TiGe3Te8 (space group P2); r2SCAN; cell volume V 360.1 Å³; number of atoms in the cell 12
W3Ti2Si2C7 (space group R3m); r2SCAN; unit cell volume (hexagonal axes) 513.7 Å³; number of atoms in the cell 42
Fe₂₀B₆Sn₃ (space group Fm-3m, #225); PBE; cell volume V (Z = 4) 1269 Å³; volume per atom 10.94 Å³
Cs₂AsF₅ (space group I4mm, #107); LDA; cell volume V 326.0 Å³; number of atoms in the cell 16
BaBi₂O₄ (space group C2/m, #12); r²SCAN+D3(BJ)-ATM; volume of the conventional unit cell (28 atoms) 541.5 Å³
ZnBe₄Se₄S (space group P2₁, #4); r²SCAN+rVV10; unit cell volume (Z = 2) 348.8 Å³; volume per atom 17.44 Å³
CdO (space group R3m, #160); r2SCAN; unit cell volume (hexagonal axes, Z = 9) 297.2 Å³
Zn4PSeSCl (space group Pmmn); HSE06; unit cell volume 351.4 Å³; number of formula units Z 2
PbCdZn₂Se₄ (space group P3m1, #156); vdW-DF-cx; cell volume V (8 atoms) 224.7 Å³
SrPb₂P₂ (space group R-3m, #166); r2SCAN; cell volume (hexagonal axes) 437.7 Å³; number of formula units Z 3
SrGe₂VO₆ (space group C2/c, #15); HSEsol; unit cell volume 497.2 Å³; number of atoms in the cell 40
HfMoTi₂O₈ (space group Cmmm, #65); SevenNet-l3i5 (machine-learned potential); unit cell volume 277.9 Å³; number of formula units Z 2
omega-Nb (space group P6/mmm); PET-OMat-S (machine-learned potential); cell volume (3 atoms) 56.13 Å³
normal spinel CuGa₂O₄; PBEsol; unit cell volume 577.4 Å³; number of formula units Z 8; volume per atom 10.31 Å³
YScN₂ (space group R-3m, #166); PBE; volume of the conventional unit cell (hexagonal axes) 157.4 Å³; number of atoms in the cell 12
BaIrTe₃ (space group Cmcm, #63); r2SCAN; unit cell volume (Z = 4) 591.6 Å³
InAl3PAs3 (space group Pm); PBEsol; unit cell volume (8 atoms) 187.5 Å³
Mg₃Nb₆O₁₁ (space group P-3m1, #164); PET-OMat-S (machine-learned potential); volume of the conventional unit cell 244.9 Å³; number of atoms in the cell 20
LaNb₃O₉ (space group P2₁2₁2₁, #19); r2SCAN; unit cell volume (52 atoms) 634.4 Å³; volume per atom 12.20 Å³
Cs₂WF₅ (space group P4/mmm, #123); PET-OMat-S (machine-learned potential); cell volume V (Z = 1) 199.9 Å³
Ca₄OF₆ (space group P4₂/nmc, #137); r2SCAN; conventional cell volume 316.6 Å³; number of formula units Z 2
YPd3Zn2 (space group P63/mmc); r2SCAN; unit-cell volume 202.6 Å³; number of atoms in the cell 12
NbNi12Zn3 (space group P4/mmm); r2SCAN; unit cell volume (Z = 1) 180.3 Å³; volume per atom 11.27 Å³
ordered W₀.₇₅Mo₀.₂₅ (space group R-3m, #166); PBE; cell volume (hexagonal axes, 12 atoms) 192.9 Å³